First-principles data

compound & space group & case & method & result \\
\hline
BaHI$_{2}$K & P4/nmm, tetragonal & - & r2SCAN+rVV10 & electric field gradient V$_{zz}$ at K 0.22 ×10²¹ V/m²; electric field gradient asymmetry η at the potassium nucleus 0.00; magnitude of the K quadrupole coupling constant 0.318 MHz; highest ν$_{NQR}$(K) 0.159 MHz; electric field gradient V$_{zz}$ at Ba 6.16 ×10²¹ V/m²; electric field gradient asymmetry η at the barium nucleus 0.00 \\
FeGa$_{2}$MnRu$_{4}$ & P4/mmm, tetragonal & - & r2SCAN & mean Bader basin volume V$_{Bader}$ of Mn 9.7 Å^3; mean Bader basin volume V$_{Bader}$ of Fe 10.0 Å^3; mean Bader basin volume V$_{Bader}$ of Ru 16.0 Å^3; mean Bader basin volume V$_{Bader}$ of Ga 11.0 Å^3 \\
RuAu3 & P-6m2 & - & SevenNet-0 (machine-learned potential) & volume per atom 17 A^3/atom \\
Fe$_{3}$SiY$_{2}$(10$\bar{1}$0) surface & P6$_{3}$/mmc, hexagonal & film thickness 13.2 Å & PET-OMat-S (machine-learned potential) & surface energy 1.2 J m-2 \\
AlNi$_{2}$O$_{7}$Sr$_{2}$Y & Ima2, orthorhombic & - & r2SCAN+U and HSE06 & elastic modulus c$_{11}$ 206 GPa; elastic modulus c$_{12}$ 67.3 GPa; elastic modulus c$_{13}$ 58.9 GPa; elastic modulus c$_{22}$ 232 GPa; elastic modulus c$_{23}$ 64.6 GPa; elastic modulus c$_{33}$ 261 GPa \\
GeNiPd & P4/nmm, tetragonal & uniaxial strain ε = -0.5% along [001] & r2SCAN+rVV10 & DOS within ~0.2 eV of E$_{F}$ 0.157 states/eV per atom; energy relative to the unstrained structure 0.218 meV per atom; uniaxial stress (+ tensile, − compressive) -1.104 GPa \\
ZrTi5Zn2In4 & I4mm & - & PET-OMat-S (machine-learned potential) & polycrystalline shear wave velocity 2.598 km s⁻¹; Debye temperature derived from elastic moduli 325.9 K \\
C$_{30}$H$_{16}$CuN$_{6}$O$_{2}$ & P$\bar{1}$, triclinic & - & r2SCAN+rVV10 & formation energy relative to the convex hull 295 meV per atom; crystal binding energy relative to isolated atoms 5.53 eV per atom; mass per unit volume 1.67 g/cm³ \\